DFT results

With r2SCAN+rVV10, we obtain for Na3Pa2PuTe6 (space group C2/m) a unit cell volume (Z = 2) of 760.8 Å³.